Calculated properties

* TlInTiF6 [Cm]: r2SCAN+U average volume per atom 16 Å³ per atom